DFT results

| compound | functional | result |
|---|---|---|
| As(0001) (R-3m) on top of MgBr2(0001) (P-3m1) | r²SCAN+rVV10 | closest atomic contact across the interface 3.89 angstrom; dipole-induced potential shift at the interface 0.221 eV |
| SiO2(110) (I-42d) on top of Sn2S3(001) (Pnma) | r²SCAN+rVV10 | closest atomic contact across the interface 2.08 angstrom |
| Pd2Si(0001) (P-62m) on top of GaN(0001)A (P63mc) | r²SCAN+rVV10 | closest atomic contact across the interface 1.79 angstrom; dipole-induced potential shift at the interface 1.25 eV |
| C2/m TaSb2(20-1) on Ia-3 Dy2O3(110) | r²SCAN+rVV10 | closest atomic contact across the interface 2.09 angstrom; dipole-induced potential shift at the interface 1.97 eV |
| Zr(0001) (P63/mmc) on top of NaRhO2(0001) (R-3m) | r²SCAN+rVV10 | closest atomic contact across the interface 3.59 angstrom; dipole-induced potential shift at the interface 2.58 eV |
| HfB2(10-11) (P6/mmm) on top of GaP(110) (F-43m) | r²SCAN+rVV10 | closest atomic contact across the interface 1.95 angstrom; dipole-induced potential shift at the interface -0.210 eV |
| Nb4O5(201) (P42/nmc) on top of BeS(111)B (F-43m), fit 2 | r²SCAN+rVV10 | closest atomic contact across the interface 1.52 angstrom |
| P-43m Cu3VSe4(100) on I-4 Cu2ZnSnS4(001) | r²SCAN+rVV10 | closest atomic contact across the interface 2.26 angstrom |
| CaMnO3(010) (Pnma) on top of NdAlO3(01-12) (R-3c) | r²SCAN+rVV10 | closest atomic contact across the interface 1.75 angstrom |
| Sr2Nb5O9(001) (P4/mmm) on top of FeAs2(101) (Pnnm) | r²SCAN+rVV10 | closest atomic contact across the interface 2.24 angstrom; dipole-induced potential shift at the interface -1.54 eV |
| P63/mmc PdTe(10-11) on Pnnm In4Te3(100) | r²SCAN+rVV10 | closest atomic contact across the interface 2.59 angstrom; dipole-induced potential shift at the interface 0.68 eV |
| P-4m2 Ga2AsP(001) [zincblende (100)] on F-43m CuCl(100), fit 2 | r²SCAN+rVV10 | minimum atom–atom separation across the interface 2.16 angstrom |
| P63/mmc C(0001) on Pmc21 AlInN2(010) [wurtzite (10-10)] | r²SCAN+rVV10 | closest atomic contact across the interface 3.14 angstrom; dipole-induced potential shift at the interface -0.803 eV |
| Nb3B2(100) (P4/mbm) on top of La2SiO5(010) (P21/c) | r²SCAN+rVV10 | closest atomic contact across the interface 2.12 angstrom; dipole-induced potential shift at the interface 1.64 eV |
| P-6m2 ZrTe(10-11) on I41/amd TiO2(101) | r²SCAN+rVV10 | closest atomic contact across the interface 2.20 angstrom; dipole-induced potential shift at the interface -1.72 eV |
| Zr(0001) (P63/mmc) on top of FeBO3(0001) (R-3c) | r²SCAN+rVV10 | closest atomic contact across the interface 2.15 angstrom; dipole-induced potential shift at the interface -2.08 eV |
| Ta2Se(001) (P4/nmm) on top of AlSb(110) (F-43m) | r²SCAN+rVV10 | closest atomic contact across the interface 3.36 angstrom; dipole-induced potential shift at the interface -0.39 eV |
| Ti(10-11) (P63/mmc) on top of AlInP2(100) (P-4m2) [zincblende (110)] | r²SCAN+rVV10 | closest atomic contact across the interface 2.41 angstrom; dipole-induced potential shift at the interface -0.92 eV |
| Fm-3m Ag(100) on Fm-3m BaO(100), fit 2 | r²SCAN+rVV10 | closest atomic contact across the interface 2.68 angstrom; dipole-induced potential shift at the interface 2.30 eV |
| PtSe2(0001) (P-3m1) on top of SrTa2O6(101) (Pnma) | r²SCAN+rVV10 | closest atomic contact across the interface 2.94 angstrom; dipole-induced potential shift at the interface 0.57 eV |
| Bi(0001) (R-3m) on top of SiC2N4(111) (Pn-3m) | r²SCAN+rVV10 | closest atomic contact across the interface 2.38 angstrom |
| Pbam Y4C5(110) on C2/c ZnSiO3(110) | r²SCAN+rVV10 | closest atomic contact across the interface 2.07 angstrom; dipole-induced potential shift at the interface -1.21 eV |
| Sr(0001) (P63/mmc) on top of KLaO2(0001) (R-3m) | r²SCAN+rVV10 | closest atomic contact across the interface 4.63 angstrom; dipole-induced potential shift at the interface 1.02 eV |
| R32 Ni3S2(10-11) on P-4m2 Si3Ge(110) [diamond structure (100)] | r²SCAN+rVV10 | closest atomic contact across the interface 2.28 angstrom; dipole-induced potential shift at the interface -0.04 eV |